Computed values

CaPd$_4$Si$_2$ (calcium palladium silicide) [P4$_2$/mnm] | DFT-r2SCAN | energy above hull 21 meV/atom | cohesive energy 4.74 eV/atom | states at Fermi level 0.51 per eV per atom | unenhanced Sommerfeld coefficient 8.40 mJ/(mol K²) | density 7.58 g/cm³
CsNiH [Cmcm], on the lattice of FrNiH | PBEsol+DMFT | electronic heat capacity coefficient γ 4.317 mJ/(mol K²)
IrPt2Cu [R-3m] | DFT-r2SCAN | energy above hull 106 meV/atom | cohesive energy 5.61 eV/atom | states at Fermi level 0.99 per eV per atom | unenhanced Sommerfeld coefficient 9.36 mJ/(mol K²) | density 18.9 g/cm³ | formation energy with spin-orbit coupling -0.014 eV/atom
Y$_9$Mg$_4$Co intermetallic [P6$_3$/mmc] | DFT-r2SCAN | energy above hull 0.0 meV/atom | cohesive energy 3.57 eV/atom | states at Fermi level 0.67 per eV per atom | unenhanced Sommerfeld coefficient 22.3 mJ/(mol K²) | density 4.00 g/cm³